{"compound": "tetragonal Y8Si5As", "space_group": "I-4", "method": "r2SCAN", "remark": "metallic, and in good metals electrons carry most of the heat", "bulk over shear modulus": 1.66, "longitudinal sound speed [km/s]": 5.41, "transverse sound speed [km/s]": 3.13, "mean sound speed [km/s]": 3.47, "Debye temperature [K]": 358, "minimum lattice thermal conductivity [W/(m K)]": 0.78}